Task: estimate the DFT (PBE) result for Bi (Fm-3m, cubic).
Answer: unit cell volume 127.7 Å³, number of atoms in the cell 4 and volume per atom 31.91 Å³

Task: estimate the PET-OMAD-S+D3(BJ) (machine-learned potential) result for InSb3S6 (R3m).
Answer: unit cell volume (hexagonal axes) 657.7 Å³ and number of formula units Z 3

Q: What does DFT (r2SCAN) give for MgCd2HgSSe3 (Pm, monoclinic)?
A: The unit cell volume is 219.5 Å³, the number of atoms in the cell is 8 and the volume per atom is 27.44 Å³.

Q: What does DFT (PBE) give for HoMn4P2 (P42/mnm, tetragonal)?
A: The unit cell volume (14 atoms) is 180.3 Å³.

Q: What does DFT (r2SCAN) give for γ-TiAl?
A: The unit cell volume (2 atoms) is 32.10 Å³.

Q: What does DFT (PBEsol) give for Ag3Sn (Fm-3m, cubic)?
A: The unit cell volume (16 atoms) is 293.3 Å³ and the volume per atom is 18.33 Å³.

Task: estimate the MACE-MPA-0 (machine-learned potential) result for Cu2In (I4/mmm, tetragonal).
Answer: unit cell volume (Z = 2) 91.92 Å³

Q: What does MEAM (force field) give for MnFe (R-3m)?
A: The unit cell volume (hexagonal axes) is 72.08 Å³, the number of atoms in the cell is 6 and the volume per atom is 12.01 Å³.

Task: estimate the SevenNet-0 (machine-learned potential) result for B-Nb2O5.
Answer: unit cell volume 356.5 Å³ and number of formula units Z 4

Task: estimate the PET-OMat-S (machine-learned potential) result for cubic ZrC.
Answer: unit cell volume (8 atoms) 104.5 Å³

Q: What does DFT (PBEsol) give for Sc2BiAlO6 (P-6m2, hexagonal)?
A: The unit cell volume (Z = 1) is 127.8 Å³.

Q: What does DFT (PBEsol) give for AgGaSTe (I212121, orthorhombic)?
A: The unit cell volume (16 atoms) is 399.5 Å³ and the volume per atom is 24.97 Å³.

Q: What does PET-MAD-S 1.6 (machine-learned potential) give for Cs2NaAlF6 (Fm-3m)?
A: The unit cell volume is 633.4 Å³, the number of formula units Z is 4 and the volume per atom is 15.83 Å³.

Q: What does DFT (PBE) give for MgSnZn2O4 (C2/m)?
A: The unit cell volume is 195.7 Å³ and the number of atoms in the cell is 16.

Q: What does SCAN give for corundum (Al2O3)?
A: The unit cell volume (hexagonal axes, Z = 6) is 253.2 Å³ and the volume per atom is 8.440 Å³.

Q: What does DFT (r2SCAN) give for W3Si4 (I4mm, tetragonal)?
A: The unit cell volume is 196.7 Å³, the number of atoms in the cell is 14 and the volume per atom is 14.05 Å³.

Task: estimate the DFT (r2SCAN) result for BaSr5As3 (Cmmm, orthorhombic).
Answer: unit cell volume 775.4 Å³ and number of atoms in the cell 18

Task: estimate the DFT (r2SCAN) result for perite (PbBiO2Cl).
Answer: unit cell volume 395.6 Å³ and number of atoms in the cell 20

Q: What does DFT (LDA) give for cubic BaCl2 (Fm-3m)?
A: The unit cell volume (12 atoms) is 361.5 Å³.

Q: What does DFT (r2SCAN) give for Cd (Fm-3m, cubic)?
A: The unit cell volume (4 atoms) is 87.06 Å³.

Q: What does PET-OMat-S (machine-learned potential) give for Pd3Cu3Sn2 (Pmmm, orthorhombic)?
A: The unit cell volume is 123.7 Å³ and the number of formula units Z is 1.

Task: estimate the r2SCAN+rVV10 result for Ba2P2S5 (Pca21, orthorhombic).
Answer: unit cell volume (Z = 8) 1857 Å³

Q: What does r2SCAN+rVV10 give for LiCa2ICl4 (P-1)?
A: The unit cell volume (16 atoms) is 477.4 Å³.

Q: What does rev-vdW-DF2 give for MoVTe4 (P-3m1)?
A: The unit cell volume is 302.0 Å³ and the number of atoms in the cell is 12.